Computed values

compound & symmetry & method & calculated density [g cm⁻³] & E$_{compound}$ − E$_{competing}$ phases [meV per atom] & total density of states (TDOS) at E$_F$ [per eV per atom] \\
\hline
Zr2PdH2 & I4/mmm & r2SCAN & 7.47 & 60 & 0.68 \\